When NaGeBrF2 (space group P21/m) is calculated with r²SCAN, the magnetization M is 0.00 μ_B/atom.

We ran r²SCAN on Mn2PtAl (space group I4/mmm) and found that its magnetization M is 0.00 μ_B/atom.

We ran r²SCAN+D4 on TeCl2 (space group C2) and found that its magnetization M is 0.00 μ_B/atom.

We ran PBE on Li3B2H (space group Cmcm) and found that its magnetization M is 0.00 μ_B/atom.

When Ti4CrSn3 (space group P-31m) is calculated with r²SCAN, the magnetization M is 0.10 μ_B/atom.

We ran r²SCAN on KPt2ScO6 (space group P-31m) and found that its magnetization M is 0.00 μ_B/atom.

When I-Cu2WS4 (space group I-42m) is calculated with r²SCAN+rVV10, the magnetization M is 0.00 μ_B/atom.

We ran r²SCAN on Ca5Rh9Si4 (space group R-3m) and found that its magnetization M is 0.00 μ_B/atom.